According to r2SCAN with HSE06 band edges, a H interstitial (H_i) in Sr3Ga3SbSi2O14 (space group P321, No. 150) (in the growth environment that most promotes this defect) has a formation energy with Fermi level at valence band top (charge +1) of -2.31 eV and a formation energy with Fermi level at valence band top (charge -1) of 6.63 eV.
At the r2SCAN+rVV10 level, amorphous 85.1SiO2–14.9P2O5 (mol%) (remark: a learned potential made the glass) shows a density of 2.303 g/cm³, a Young's modulus of 61.827 GPa, a mean coordination of the cations of 4.032, a mean bond length of 1.602 Å and a formation energy of -2.759 eV/atom.
At the r2SCAN meta-GGA level, Mn3Co8Si5 (space group Pm-3m, No. 221) shows a unscreened plasma energy of free electrons of 3.77 eV, a sunlight absorbed by an opaque piece of 52 %, a daylight through a 10 nm film of 33 % and a mean interband ε2 from 800 to 2500 nm of 17.
At the r2SCAN+rVV10 level, an InGaSb2 (100) [zincblende (110)]/InAs (110) junction shows a work of separation of 1.30 J/m², a shortest distance across of 2.61 Å and an interface dipole of -0.15 eV.
At the r2SCAN+U level, SnVSbO6 (space group P-31c, No. 163) shows a distance to the next valence band of its spin of 0.00 eV.
According to r2SCAN meta-GGA, Sc2CSe (space group Fd-3m, No. 227) has a volume of 16.3 Å³ per atom.
At the DFT (PBEsol) level, RbYbSe2 (space group R-3m, No. 166) (cell parameters taken from RbEuSe2) shows a mean distance to the nearest neighbour of 3.030 Å and a mean distance from the Yb site to its 6 nearest neighbours of 2.880 Å.
At the r2SCAN meta-GGA level, Na3Tl3FeO8 (space group C2/m, No. 12) shows a nearest neighbours (Fe–O) of 1.87 Å, a nearest neighbours (Tl–O) of 2.21 Å and a nearest neighbours (Na–O) of 2.37 Å.
At the HSE06 hybrid DFT level, the (10-10) hexagonal La2O3 surface (space group P-3m1, No. 164) (terminated by a half layer of O, with LaO beneath, from the bulk band edges) shows a surface electron affinity of 0.27 eV. When La2O3 (P-3m1) is measured, the surface electron affinity is 1.9 eV.
At the r2SCAN meta-GGA level, sulvanite Cu3VS4 shows an electron Frohlich coupling of 0.173, an electron polaron binding of 8.2 meV, an electron polaron mass of 2.0 m_e, a hole Frohlich coupling of 0.116, a hole polaron binding of 5.5 meV and a hole polaron mass of 0.86 m_e.
At the r2SCAN meta-GGA level, Mg2Ni2Ga (space group C2/c) shows an elastic constant (C46) of -1.6 GPa.
At the DFT (PBEsol) level, V2CuAl (space group I4/mmm, No. 139) shows a lowest optical phonon at the zone centre (negative if imaginary) of 196.0 cm⁻¹.
At the r2SCAN+U+rVV10 level, Mg3Si2O5Cl4 (space group P31m, No. 157) shows a net magnetic moment of 0.00 μB per atom.
At the HSE06 hybrid DFT level, SrIn2Te2Se2 (space group Cccm, No. 66) shows a calculated least direct gap of 2.57 eV and a calculated band gap with spin-orbit coupling of 2.06 eV.
At the r2SCAN+U level, Mn2Fe3W(PO4)6 (space group R3, No. 146) shows a distance to the next valence band of its spin of 0.38 eV and a distance to the valence top of the other spin of 0.86 eV.
At the r2SCAN meta-GGA level, Pt6ZnBi (space group P4/mmm) shows a plasma frequency of 2.77 eV, a rms Fermi velocity of 3.10 ×10⁵ m/s, a resistivity times mean free path of 21.3 ×10⁻¹⁶ Ω m², a lowest plasma frequency of 2.64 eV, a highest plasma frequency of 2.83 eV and a resistivity times mean free path along best axis of 20.3 ×10⁻¹⁶ Ω m².
At the r2SCAN meta-GGA level, Sr3(AsO4)2 (space group R-3m, No. 166) shows a volume of 13.9 Å³ per atom.
According to r2SCAN+rVV10, Ge2SbSe3 (space group P21/m, No. 11) has a rms displacement at 298 K (Ge, a) of 0.156 Å, a rms displacement at 298 K (Ge, b) of 0.116 Å, a rms displacement at 298 K (Ge, c) of 0.152 Å, a rms displacement at 298 K (Sb, a) of 0.157 Å, a rms displacement at 298 K (Sb, b) of 0.101 Å and a rms displacement at 298 K (Sb, c) of 0.158 Å.
At the r2SCAN meta-GGA level, ScRuAuZn (space group Pmmm, No. 47) shows a states at the Fermi level per eV per atom of its element (Sc 3d) of 0.19, a states at the Fermi level per eV per atom of its element (Ru 4d) of 0.31, a states at the Fermi level per eV per atom of its element (Au 5d) of 0.029 and a states at the Fermi level per eV per atom of its element (Zn 3d) of 0.006.
At the DD-r2SCANH with spin-orbit coupling level, InAlO3 (space group R-3, No. 148) shows a calculated band gap of 5.63 eV.
According to r2SCAN+rVV10, C8H20N4P2S2 (space group P21/c, No. 14) has a nearest neighbours (H–N) of 1.02 Å, a nearest neighbours (C–H) of 1.09 Å, a nearest neighbours (C–N) of 1.30 Å, a nearest neighbours (P–N) of 1.69 Å and a nearest neighbours (P–S) of 1.95 Å.
At the r2SCAN meta-GGA level, Hf2NbFe (space group P4/nmm, No. 129) shows a density of 11.49 g/cm³, an energy above competing phases of 113 meV/atom, a cohesive energy of 5.94 eV/atom and a states at Fermi level of 0.88 per eV per atom.
According to SevenNet-l3i5 (machine-learned potential), SrMnAl3 (space group Pm-3m, No. 221) has a formation energy of -0.10 eV per atom.
According to r2SCAN meta-GGA, Nb2Co2Au (space group P4/mbm, No. 127) has a Curie Weiss temperature of -85 K.
At the HSE06 hybrid DFT level, a Ge-on-Zn antisite defect (Ge_Zn) in ordered ZnGeAs0.5P1.5 (space group C2, No. 5) shows a transition level above valence band (+2/+1) of 1.10 eV, a transition level below conduction band (+2/+1) of 0.69 eV, a transition level above valence band (+1/0) of 1.22 eV, a transition level below conduction band (+1/0) of 0.57 eV, a transition level above valence band (0/-2) of 1.76 eV and a transition level below conduction band (0/-2) of 0.03 eV.
According to r2SCAN meta-GGA, Ca8AuP5 (space group I-4, No. 82) has a shear modulus of 30.2 GPa, a Young's modulus of 75.2 GPa, a Poisson ratio of 0.25, a density of 3.31 g/cm³, a hydrostatic bulk modulus of 49.3 GPa and a universal anisotropy index of 0.50.
At the r2SCAN meta-GGA level, the (001) surface of Mn5Ge (space group Cmmm) (ending in 3 Mn over Mn2Ge and, on the other side, ending in Mn2Ge over 3 Mn) shows a mean surface energy of 1.46 J/m² and a mean tensile surface stress averaged over directions of 0.8 N/m.
According to r2SCAN meta-GGA, PbScO2F (space group P4mm, No. 99) has an energy above hull of 29 meV/atom, a cohesive energy of 5.60 eV/atom, a density of 6.90 g/cm³ and a formation energy with spin-orbit coupling of -2.865 eV/atom.
According to r2SCAN + SOC, hole carriers in GaRhF6 (space group R-3, No. 148) (remark: The holes are so heavy that they may hop rather than move in bands, which the calculation assumes) has a highest power factor over relaxation time (300 K) of 5.6 ×10¹⁰ W/(m K² s), a highest power factor over relaxation time (600 K) of 3.6 ×10¹⁰ W/(m K² s) and a highest power factor over relaxation time (900 K) of 3.2 ×10¹⁰ W/(m K² s).
At the r2SCAN+rVV10 level, PaI2Br (space group Imm2, No. 44) shows a distance to the next valence band of its spin of 0.26 eV.
According to rev-vdW-DF2, SiCl3 (space group R-3) (at 1.5 GPa) has a median energy of the optical transitions of 9.153 eV.
According to DD-RSH-CAM, Tl2SCl4Br2 (space group I4/mmm) has a calculated smallest direct gap of 3.537 eV.